Computed values

- Mg$_2$Ir$_3$Sb (space group P-3m1): r2SCAN shear modulus 70.4 GPa, Young's modulus 187 GPa, Poisson ratio 0.33, density 13.5 g/cm³, hydrostatic bulk modulus 184 GPa, universal anisotropy index 1.7
- Th2Ni17-type Y$_2$Zn$_{17}$: r2SCAN shear modulus 62.1 GPa, Young's modulus 153 GPa, Poisson ratio 0.23, density 7.29 g/cm³, hydrostatic bulk modulus 95.2 GPa, universal anisotropy index 0.03
- CuPtGaO$_4$ (space group Imma): r2SCAN shear modulus 64.4 GPa, Young's modulus 172 GPa, Poisson ratio 0.33, density 8.43 g/cm³, hydrostatic bulk modulus 173 GPa, universal anisotropy index 0.25
- CaNiSi2O6 (space group C2/c): r²SCAN+U shear modulus 70 GPa, Young's modulus 176 GPa
- YMoN$_3$ (space group C2/c): r2SCAN shear modulus 43.2 GPa, Young's modulus 105 GPa, Poisson ratio 0.21, density 5.06 g/cm³, hydrostatic bulk modulus 41.7 GPa, universal anisotropy index 2.2
- Mo3N4 (space group Pm-3m): PBEsol shear modulus 142 GPa, Young's modulus 375 GPa
- MgPtAuIn (space group F-43m): r2SCAN shear modulus 25.3 GPa, Young's modulus 71.0 GPa, Poisson ratio 0.41, density 12.6 g/cm³, hydrostatic bulk modulus 126 GPa, universal anisotropy index 9.8
- Fe$_3$W(PO$_4$)$_6$ (space group R3): r²SCAN+U shear modulus 36.8 GPa, Young's modulus 86.0 GPa, Poisson ratio 0.17, density 3.36 g/cm³, hydrostatic bulk modulus 43.2 GPa, universal anisotropy index 0.67
- ordered RhIn$_{0.75}$Al$_{0.25}$ (space group P4/mmm): r2SCAN shear modulus 76.8 GPa, Young's modulus 202 GPa, Poisson ratio 0.31, density 10.4 g/cm³, hydrostatic bulk modulus 181 GPa, universal anisotropy index 0.52
- LaScGe$_3$ (space group P6$_3$/mmc): r2SCAN shear modulus 48 GPa, Young's modulus 121 GPa
- SrRuN$_3$ (space group P2/m): r2SCAN shear modulus 36.2 GPa, Young's modulus 94.7 GPa, Poisson ratio 0.31, density 5.24 g/cm³, hydrostatic bulk modulus 64.0 GPa, universal anisotropy index 7.9
- Zr$_3$MoC$_4$ (space group R-3m): r2SCAN shear modulus 181 GPa, Young's modulus 439 GPa
- LaPt$_4$Ga (space group Cmmm): r2SCAN shear modulus 52.7 GPa, Young's modulus 143 GPa, Poisson ratio 0.36, density 14.9 g/cm³, hydrostatic bulk modulus 172 GPa, universal anisotropy index 1.5
- La$_4$Ag$_2$O (space group I4/mmm): r2SCAN shear modulus 19.2 GPa, Young's modulus 52.1 GPa, Poisson ratio 0.36, density 6.78 g/cm³, hydrostatic bulk modulus 61.7 GPa, universal anisotropy index 0.55
- TiPd6Te (space group P4/mmm): r2SCAN shear modulus 45.6 GPa, Young's modulus 125 GPa, Poisson ratio 0.37, density 10.7 g/cm³, hydrostatic bulk modulus 156 GPa, universal anisotropy index 0.49
- Sr$_2$CuO$_3$ (space group Immm): r²SCAN+U shear modulus 61 GPa, Young's modulus 154 GPa
- La2Cu2O2TeS (space group P4mm): r2SCAN shear modulus 34.4 GPa, Young's modulus 90.3 GPa, Poisson ratio 0.31, density 6.62 g/cm³, hydrostatic bulk modulus 79.0 GPa, universal anisotropy index 0.72
- Cs$_2$Co$_3$S$_4$ (space group Ibam): r2SCAN shear modulus 19.8 GPa, Young's modulus 49.6 GPa, Poisson ratio 0.26, density 4.29 g/cm³, hydrostatic bulk modulus 33.7 GPa, universal anisotropy index 0.13
- V2WCr (space group Fm-3m): r2SCAN shear modulus 91 GPa, Young's modulus 231 GPa
- C$_{16}$H$_{14}$CuO$_6$ (space group P2$_1$/c): r²SCAN+rVV10 shear modulus 9.1 GPa, Young's modulus 23.3 GPa, Poisson ratio 0.28, density 1.81 g/cm³, hydrostatic bulk modulus 17.5 GPa, universal anisotropy index 0.84
- Ti$_4$NbCN$_4$ (space group P6$_3$/mmc): r2SCAN shear modulus 199 GPa, Young's modulus 487 GPa
- CuAu$_2$TaTe$_4$ (space group P3$_1$): r2SCAN shear modulus 19 GPa, Young's modulus 47 GPa
- Y$_2$Cu$_2$Ga (space group Cmmm): r2SCAN shear modulus 28.6 GPa, Young's modulus 76.4 GPa, Poisson ratio 0.34, density 6.27 g/cm³, hydrostatic bulk modulus 76.6 GPa, universal anisotropy index 1.7
- Pd$_3$CuH$_4$ (space group Pbam): r2SCAN shear modulus 22 GPa, Young's modulus 61 GPa
- YPdSi (space group Pmmn): r2SCAN shear modulus 58.2 GPa, Young's modulus 150 GPa, Poisson ratio 0.29, density 6.60 g/cm³, hydrostatic bulk modulus 117 GPa, universal anisotropy index 0.19
- Tb$_3$InS$_6$ (space group Pnnm): r2SCAN shear modulus 42.2 GPa, Young's modulus 109 GPa, Poisson ratio 0.29, density 6.05 g/cm³, hydrostatic bulk modulus 86.7 GPa, universal anisotropy index 0.10
- Au2GaBi (space group Pmmn): r2SCAN shear modulus 16.4 GPa, Young's modulus 46.4 GPa, Poisson ratio 0.41, density 12.6 g/cm³, hydrostatic bulk modulus 85.5 GPa
- Ti3Rh4In (space group R-3m): r2SCAN shear modulus 38.2 GPa, Young's modulus 107 GPa, Poisson ratio 0.40, density 9.04 g/cm³, hydrostatic bulk modulus 175 GPa, universal anisotropy index 3.3
- SrCaBi2 (space group P-6m2): r²SCAN+rVV10 shear modulus 18 GPa, Young's modulus 47 GPa
- α-N$_2$O$_4$: r²SCAN+rVV10 shear modulus 10 GPa, Young's modulus 23 GPa